Within EAM (force field), WMo2Pt in P4/mmm is found to have a lowest Γ-point phonon frequency excluding acoustic modes (imaginary reported as negative) of 81.39 cm-1.
NO2Cl in Pmmn was studied in optB86b-vdW, where its volume equals 18.6 A^3/atom.